monoclinic RhAg₂CaF₈ [No. 10] by r2SCAN => E_hull 42 meV atom⁻¹, cohesive energy E_c 3.87 eV per atom, N(E_F) 0.28 per eV per atom, band value of the electronic specific heat coefficient 7.9 mJ/(mol K²), D_calc 5.06 g cm⁻³
hexagonal FeMn [No. 187] by r2SCAN => lowest zone-center optical phonon frequency (negative if imaginary) 200.8 cm⁻¹, mean linear thermal expansivity at room temperature 7.887 10⁻⁶/K, in-plane (⊥ c) coefficient of linear thermal expansion at room temperature 5.692 10⁻⁶/K, CTE ∥ c at room temperature 12.28 10⁻⁶/K, Grüneisen coefficient at a temperature of 300 K 1.972, heat capacity at constant pressure (300 K) 46.98 J/(mol K)
YNi5 [P6/mmm] by r2SCAN+Gutzwiller => mass enhancement in the Gutzwiller approximation 1.18, Sommerfeld coefficient γ per formula unit in the Gutzwiller approximation 12.3 mJ/(mol K²), Gutzwiller rms local moment √⟨m_z²⟩ at the most magnetic site 0.99 μ_B; vs experimental value: Sommerfeld coefficient = 36.42 mJ/(mol K²) (Haucke compound, polycrystal, low-temperature calorimetry)
SnS2 [Fd-3m] by r2SCAN => lowest zone-center optical phonon frequency (negative if imaginary) 63.94 cm⁻¹, mean linear thermal expansivity at room temperature 9.035 10⁻⁶/K, Grüneisen coefficient at a temperature of 300 K 0.772, heat capacity at constant pressure (300 K) 68.40 J/(mol K), absolute entropy at 298.15 K 86.88 J/(mol K); vs experimental value: SnS2 (P-3m1): heat capacity = 70.1 J/(mol K) (298.15 K); SnS2 (hexagonal, P-3m1): standard entropy = 87.4 J/(mol K) (298.15 K)